tetragonal Ag2VSe4 (P-42m) was studied in r²SCAN+rVV10, where its formation energy per atom equals -0.31 eV atom⁻¹.

Within r2SCAN, AuScSnS3 (Cmcm) is found to have a root-mean-square displacement of Au along one axis at 0 K of 0.040 Å, a root-mean-square displacement of Sc along one axis at 0 K of 0.052 Å, a root-mean-square displacement of Sn along one axis at 0 K of 0.047 Å and a root-mean-square displacement of S along one axis at 0 K of 0.053 Å.

hexagonal WRu3 (P-6m2) was studied in r2SCAN, where its position of the reflectivity dip equals 570 nm and its reflectance at the local minimum of the reflection spectrum equals 65 %.

Within r²SCAN+SOC, half-Heusler ScPdBi (remark: The undoped crystal's own electrons and holes change the coefficient by 10 μV/K or more up to 10¹⁹ per cm³ at 300 K, up to 10²⁰ at 600 K and up to 10²⁰ at 900 K, and the second set's often at heavier doping and lower temperature too. Those values hang on the gap, and on giving electrons and holes the same relaxation time. HSE06 gives these bands a gap of 0.24 eV) is found to have a S (undoped, τ ∝ 1/DOS, 300 K) of 287 uV/K, a S (undoped, τ ∝ 1/DOS, 600 K) of 170 uV/K and a S (undoped, τ ∝ 1/DOS, 900 K) of 130 uV/K.

Within r2SCAN, rhombohedral Ga4B3N6Sb (R3m) is found to have a near-Fermi-level density of states (DOS, window half-width ≈ 0.4 eV) of 0.085 states/eV per atom.

hexagonal Pt2In (P63/mmc) (at 10 GPa) was studied in vdW-DF3-opt2, where its computed band gap E_g equals 0.00 eV.

Within r2SCAN, Ni_Pb in galena (lead(II) sulfide) (1 in every 16 substituted) is found to have a unit-cell parameter a of 5.963 Å, an average distance from the dopant site to its 6 nearest neighbors of 2.928 Å and an atomic volume change ΔΩ/Ω_0 of -0.586 %.

Electron transport in monoclinic MgZn(SO4)2 (P21/c) was studied in r²SCAN+SOC, where its maximum power factor per unit relaxation time (PF/τ) at 300 K equals 3.1 ×10¹⁰ W/(m K² s), its maximum power factor per unit relaxation time (PF/τ) at 600 K equals 8.6 ×10¹⁰ W/(m K² s) and its maximum power factor per unit relaxation time (PF/τ) at 900 K equals 16 ×10¹⁰ W/(m K² s).